Calculated properties

Cs₄CdF₆ [No. 167]
functional: r²SCAN
zz component of the Cd electric-field-gradient tensor in its principal axis system: 0.25 ×10²¹ V/m²
EFG asymmetry (Cd): 0.00
zz component of the F electric-field-gradient tensor in its principal axis system: 4.84 ×10²¹ V/m²
EFG asymmetry (F): 0.13

Co2RhPd [P4/mmm]
functional: r²SCAN
zz component of the Co electric-field-gradient tensor in its principal axis system: 2.88 ×10²¹ V/m²
EFG asymmetry (Co): 0.00
magnitude of the Co quadrupole coupling constant: 29.3 MHz
highest nuclear quadrupole resonance frequency of cobalt: 6.27 MHz
zz component of the Rh electric-field-gradient tensor in its principal axis system: 0.23 ×10²¹ V/m²
EFG asymmetry (Rh): 0.00

Ca2AgZn6 [Fm-3m]
functional: r²SCAN
zz component of the Ca electric-field-gradient tensor in its principal axis system: 0.00 ×10²¹ V/m²
zz component of the Ag electric-field-gradient tensor in its principal axis system: 0.00 ×10²¹ V/m²
zz component of the Zn electric-field-gradient tensor in its principal axis system: -1.65 ×10²¹ V/m²
EFG asymmetry (Zn): 0.00
magnitude of the Zn quadrupole coupling constant: 4.88 MHz
highest nuclear quadrupole resonance frequency of zinc: 1.46 MHz

EuTaO4 [P2/c]
functional: r²SCAN
zz component of the Ta electric-field-gradient tensor in its principal axis system: -26.9 ×10²¹ V/m²
EFG asymmetry (Ta): 0.29
magnitude of the Ta quadrupole coupling constant: 2059 MHz
highest nuclear quadrupole resonance frequency of tantalum: 437 MHz

Y2NiSb2 [P63/mmc]
functional: r²SCAN
zz component of the Y electric-field-gradient tensor in its principal axis system: -0.57 ×10²¹ V/m²
EFG asymmetry (Y): 0.00
zz component of the Ni electric-field-gradient tensor in its principal axis system: 1.17 ×10²¹ V/m²
EFG asymmetry (Ni): 0.00
magnitude of the Ni quadrupole coupling constant: 4.59 MHz
highest nuclear quadrupole resonance frequency of nickel: 2.29 MHz

Cu₃Co₃Te₈ [No. 166]
functional: r²SCAN
zz component of the Co electric-field-gradient tensor in its principal axis system: -2.62 ×10²¹ V/m²
EFG asymmetry (Co): 0.02
magnitude of the Co quadrupole coupling constant: 26.6 MHz
highest nuclear quadrupole resonance frequency of cobalt: 5.71 MHz

Y2RuAl3 [R-3m]
functional: r²SCAN
zz component of the Al electric-field-gradient tensor in its principal axis system: -1.91 ×10²¹ V/m²
EFG asymmetry (Al): 0.29
magnitude of the Al quadrupole coupling constant: 6.77 MHz
highest nuclear quadrupole resonance frequency of aluminum: 2.00 MHz

Y₃Pt₇Ag₂ [No. 166]
functional: r²SCAN
zz component of the Ag electric-field-gradient tensor in its principal axis system: -11.8 ×10²¹ V/m²
EFG asymmetry (Ag): 0.00

MnRhIr₂ [No. 119]
functional: r²SCAN
zz component of the Mn electric-field-gradient tensor in its principal axis system: -0.34 ×10²¹ V/m²
EFG asymmetry (Mn): 0.00
magnitude of the Mn quadrupole coupling constant: 2.74 MHz
highest nuclear quadrupole resonance frequency of manganese: 0.821 MHz
zz component of the Rh electric-field-gradient tensor in its principal axis system: 2.09 ×10²¹ V/m²
EFG asymmetry (Rh): 0.00

NdPtGa [No. 62]
functional: r²SCAN
zz component of the Ga electric-field-gradient tensor in its principal axis system: 5.87 ×10²¹ V/m²
EFG asymmetry (Ga): 0.25
magnitude of the Ga quadrupole coupling constant: 24.3 MHz
highest nuclear quadrupole resonance frequency of gallium: 12.3 MHz

NiHf₃S₆ [No. 148]
functional: r²SCAN
zz component of the Ni electric-field-gradient tensor in its principal axis system: 1.14 ×10²¹ V/m²
EFG asymmetry (Ni): 0.34
magnitude of the Ni quadrupole coupling constant: 4.45 MHz
highest nuclear quadrupole resonance frequency of nickel: 2.27 MHz
zz component of the S electric-field-gradient tensor in its principal axis system: 3.72 ×10²¹ V/m²
EFG asymmetry (S): 0.38

SbO₂H₅F₆ [No. 2]
functional: r2SCAN+rVV10
zz component of the Sb electric-field-gradient tensor in its principal axis system: 2.06 ×10²¹ V/m²
EFG asymmetry (Sb): 0.55
magnitude of the Sb quadrupole coupling constant: 27.0 MHz
highest nuclear quadrupole resonance frequency of antimony: 7.70 MHz

ZrTiGe [No. 189]
functional: r²SCAN
zz component of the Zr electric-field-gradient tensor in its principal axis system: -2.64 ×10²¹ V/m²
EFG asymmetry (Zr): 0.70
magnitude of the Zr quadrupole coupling constant: 11.2 MHz
highest nuclear quadrupole resonance frequency of zirconium: 3.13 MHz
zz component of the Ti electric-field-gradient tensor in its principal axis system: 1.79 ×10²¹ V/m²
EFG asymmetry (Ti): 0.74

Ba₅Sn₂As [No. 140]
functional: r²SCAN
zz component of the Sn electric-field-gradient tensor in its principal axis system: 19.1 ×10²¹ V/m²
EFG asymmetry (Sn): 0.29
zz component of the As electric-field-gradient tensor in its principal axis system: 2.85 ×10²¹ V/m²
EFG asymmetry (As): 0.00
magnitude of the As quadrupole coupling constant: 21.4 MHz
highest nuclear quadrupole resonance frequency of arsenic: 10.7 MHz

Rb2KNpCl6 [P21/c]
functional: r2SCAN+U
zz component of the Rb electric-field-gradient tensor in its principal axis system: -1.94 ×10²¹ V/m²
EFG asymmetry (Rb): 0.72
magnitude of the Rb quadrupole coupling constant: 6.25 MHz
highest nuclear quadrupole resonance frequency of rubidium: 3.39 MHz
zz component of the K electric-field-gradient tensor in its principal axis system: -0.32 ×10²¹ V/m²
EFG asymmetry (K): 0.90

CaAgGa₃ [No. 63]
functional: r²SCAN
zz component of the Ca electric-field-gradient tensor in its principal axis system: 1.46 ×10²¹ V/m²
EFG asymmetry (Ca): 0.09
magnitude of the Ca quadrupole coupling constant: 1.44 MHz
highest nuclear quadrupole resonance frequency of calcium: 0.309 MHz
zz component of the Ag electric-field-gradient tensor in its principal axis system: -5.06 ×10²¹ V/m²
EFG asymmetry (Ag): 0.95

K₂CaCl₆ [No. 12]
functional: r2SCAN+rVV10
zz component of the K electric-field-gradient tensor in its principal axis system: 0.72 ×10²¹ V/m²
EFG asymmetry (K): 0.92
magnitude of the K quadrupole coupling constant: 1.05 MHz
highest nuclear quadrupole resonance frequency of potassium: 0.593 MHz
zz component of the Ca electric-field-gradient tensor in its principal axis system: -2.70 ×10²¹ V/m²
EFG asymmetry (Ca): 0.72

Ba₂FeO₄ [No. 14]
functional: r2SCAN+U
zz component of the Fe electric-field-gradient tensor in its principal axis system: 2.90 ×10²¹ V/m²
EFG asymmetry (Fe): 0.14

CuGaTiTe₃ [No. 11]
functional: r2SCAN+rVV10
zz component of the Cu electric-field-gradient tensor in its principal axis system: 1.25 ×10²¹ V/m²
EFG asymmetry (Cu): 0.57
magnitude of the Cu quadrupole coupling constant: 6.64 MHz
highest nuclear quadrupole resonance frequency of copper: 3.50 MHz
zz component of the Ga electric-field-gradient tensor in its principal axis system: 3.54 ×10²¹ V/m²
EFG asymmetry (Ga): 0.73

Cs₂KLuCl₆ [No. 225]
functional: r2SCAN+rVV10
zz component of the Cs electric-field-gradient tensor in its principal axis system: 0.00 ×10²¹ V/m²
zz component of the K electric-field-gradient tensor in its principal axis system: 0.00 ×10²¹ V/m²
zz component of the Lu electric-field-gradient tensor in its principal axis system: 0.00 ×10²¹ V/m²
zz component of the Cl electric-field-gradient tensor in its principal axis system: 2.92 ×10²¹ V/m²
EFG asymmetry (Cl): 0.00
magnitude of the Cl quadrupole coupling constant: 5.76 MHz

CaPd6In [P-6m2]
functional: r²SCAN
zz component of the Ca electric-field-gradient tensor in its principal axis system: 0.21 ×10²¹ V/m²
EFG asymmetry (Ca): 0.00
magnitude of the Ca quadrupole coupling constant: 0.206 MHz
highest nuclear quadrupole resonance frequency of calcium: 0.044 MHz
zz component of the In electric-field-gradient tensor in its principal axis system: -0.73 ×10²¹ V/m²
EFG asymmetry (In): 0.00

Rh6In3Sn2B2 [P-62m]
functional: r²SCAN
zz component of the Rh electric-field-gradient tensor in its principal axis system: -7.70 ×10²¹ V/m²
EFG asymmetry (Rh): 0.46
zz component of the In electric-field-gradient tensor in its principal axis system: -16.5 ×10²¹ V/m²
EFG asymmetry (In): 0.28
magnitude of the In quadrupole coupling constant: 308 MHz
highest nuclear quadrupole resonance frequency of indium: 51.1 MHz

RbUI2Br8 [P-1]
functional: r2SCAN+rVV10
zz component of the Rb electric-field-gradient tensor in its principal axis system: 1.94 ×10²¹ V/m²
EFG asymmetry (Rb): 0.34
magnitude of the Rb quadrupole coupling constant: 6.25 MHz
highest nuclear quadrupole resonance frequency of rubidium: 3.18 MHz
zz component of the I electric-field-gradient tensor in its principal axis system: 162 ×10²¹ V/m²
EFG asymmetry (I): 0.06

Cs₂Ru₂OF₁₀ [No. 13]
functional: r²SCAN
zz component of the Cs electric-field-gradient tensor in its principal axis system: -4.23 ×10²¹ V/m²
EFG asymmetry (Cs): 0.85
magnitude of the Cs quadrupole coupling constant: 0.351 MHz
highest nuclear quadrupole resonance frequency of cesium: 0.069 MHz
zz component of the Ru electric-field-gradient tensor in its principal axis system: -5.24 ×10²¹ V/m²
EFG asymmetry (Ru): 0.33

Zr₂Al₃ [No. 43]
functional: r²SCAN
zz component of the Zr electric-field-gradient tensor in its principal axis system: -2.64 ×10²¹ V/m²
EFG asymmetry (Zr): 0.49
magnitude of the Zr quadrupole coupling constant: 11.2 MHz
highest nuclear quadrupole resonance frequency of zirconium: 3.22 MHz

YCuAu4Ga2 [R-3m]
functional: r²SCAN
zz component of the Ga electric-field-gradient tensor in its principal axis system: 4.01 ×10²¹ V/m²
EFG asymmetry (Ga): 0.00
magnitude of the Ga quadrupole coupling constant: 16.6 MHz
highest nuclear quadrupole resonance frequency of gallium: 8.29 MHz

YCrSnO₆ [No. 9]
functional: r2SCAN+U
zz component of the Y electric-field-gradient tensor in its principal axis system: -2.34 ×10²¹ V/m²
EFG asymmetry (Y): 0.91
zz component of the Cr electric-field-gradient tensor in its principal axis system: 6.50 ×10²¹ V/m²
EFG asymmetry (Cr): 0.23
magnitude of the Cr quadrupole coupling constant: 23.6 MHz
highest nuclear quadrupole resonance frequency of chromium: 11.9 MHz

AuSbCl₆ [No. 2]
functional: r2SCAN+rVV10
zz component of the Sb electric-field-gradient tensor in its principal axis system: 17.7 ×10²¹ V/m²
EFG asymmetry (Sb): 0.04
magnitude of the Sb quadrupole coupling constant: 232 MHz
highest nuclear quadrupole resonance frequency of antimony: 69.5 MHz

Co10AlB3 [Fm-3m]
functional: r²SCAN
zz component of the Al electric-field-gradient tensor in its principal axis system: 0.00 ×10²¹ V/m²
zz component of the B electric-field-gradient tensor in its principal axis system: 0.19 ×10²¹ V/m²
EFG asymmetry (B): 0.00
magnitude of the B quadrupole coupling constant: 0.184 MHz
highest nuclear quadrupole resonance frequency of boron: 0.092 MHz

RbNaLiAs [No. 160]
functional: r2SCAN+rVV10
zz component of the Rb electric-field-gradient tensor in its principal axis system: -5.02 ×10²¹ V/m²
EFG asymmetry (Rb): 0.00
magnitude of the Rb quadrupole coupling constant: 16.2 MHz
highest nuclear quadrupole resonance frequency of rubidium: 8.11 MHz
zz component of the Na electric-field-gradient tensor in its principal axis system: 2.29 ×10²¹ V/m²
EFG asymmetry (Na): 0.00

InSe₂O₅F [No. 20]
functional: r²SCAN
zz component of the In electric-field-gradient tensor in its principal axis system: 7.00 ×10²¹ V/m²
EFG asymmetry (In): 0.24
magnitude of the In quadrupole coupling constant: 131 MHz
highest nuclear quadrupole resonance frequency of indium: 21.7 MHz

LaY3Au4 [R-3m]
functional: r²SCAN
zz component of the La electric-field-gradient tensor in its principal axis system: -1.76 ×10²¹ V/m²
EFG asymmetry (La): 0.00
magnitude of the La quadrupole coupling constant: 8.74 MHz
highest nuclear quadrupole resonance frequency of lanthanum: 1.87 MHz